First-principles data

Bi10Se3 (R-3m, rhombohedral)
functional: r2SCAN+rVV10
ΔH_f: -0.2 eV atom⁻¹

Sr2ThIr8PbGe6Si2 (P4mm, tetragonal)
functional: r²SCAN
ΔH_f: -0.7 eV atom⁻¹

Y3LuSi4 (Cm, monoclinic)
functional: rev-vdW-DF2
remark: doubtful: it includes the strain energy of another functional's geometry
ΔH_f: -0.8 eV atom⁻¹

CaAs2P (P-1, triclinic)
functional: r2SCAN+rVV10
ΔH_f: -0.7 eV atom⁻¹

RbAgSnBi2 (Pnma, orthorhombic), treated as non-magnetic
functional: r²SCAN
ΔH_f: -0.1 eV atom⁻¹

tetragonal RbH2PO4
functional: r²SCAN
ΔH_f: -1.9 eV atom⁻¹
experiment: formation enthalpy = -1562.9 kJ/mol (298 K)

Cs4Zn5BeTe8 (I222, orthorhombic)
functional: r²SCAN
ΔH_f: -0.9 eV atom⁻¹

NbV4W3 (Pmmm)
functional: r²SCAN
ΔH_f: 0.0 eV atom⁻¹

Cr3Fe2N (P41212)
functional: r²SCAN
ΔH_f: -0.1 eV atom⁻¹

Na2Al4O7 (P-3, trigonal)
functional: r²SCAN
ΔH_f: -3.0 eV atom⁻¹

Ba2SrGe2 (Pnma, orthorhombic)
functional: r²SCAN
ΔH_f: -0.6 eV atom⁻¹

PdCu14As (Amm2, orthorhombic)
functional: r²SCAN
ΔH_f: 0.0 eV atom⁻¹

Cd2OS (I-42d, tetragonal)
functional: MACE-MPA-0+D3(BJ) (machine-learned potential)
ΔH_f: -0.9 eV atom⁻¹

Y4Pt3Zn (Imm2, orthorhombic)
functional: r²SCAN
ΔH_f: -1.1 eV atom⁻¹

Na2Zn(PO4)(OH) (P21/c)
functional: r²SCAN
ΔH_f: -2.1 eV atom⁻¹

LuIn2AuO6 (P-1, triclinic)
functional: MACE-MPA-0 (machine-learned potential)
ΔH_f: -1.8 eV atom⁻¹

W2Mo3S5Se5 (Cm, monoclinic)
functional: optB88-vdW
remark: doubtful: it includes the strain energy of another functional's geometry
ΔH_f: -0.8 eV atom⁻¹

KNaPbF6 (P-31c, trigonal)
functional: r²SCAN
ΔH_f: -2.6 eV atom⁻¹

Cs4TiSiAs4 (I222, orthorhombic)
functional: r2SCAN+rVV10
ΔH_f: -0.7 eV atom⁻¹

NaCl-type ThN
functional: HSEsol
ΔH_f: -1.7 eV atom⁻¹
experiment: formation enthalpy = -389 kJ/mol, or -2.02 eV/atom (NaCl type)

V4ZnC2Sb (P-6m2)
functional: r²SCAN
ΔH_f: -0.3 eV atom⁻¹

Ge0.25Sn0.75Se (Pnma), random alloy
functional: r2SCAN+rVV10
ΔH_f: -0.4 eV atom⁻¹

NaAu3Ga4S8 (P1, triclinic)
functional: r2SCANh
ΔH_f: -0.7 eV atom⁻¹

Fe2V2O7 (C2/c, monoclinic)
functional: SOGGA
remark: doubtful: it includes the strain energy of another functional's geometry
ΔH_f: -1.9 eV atom⁻¹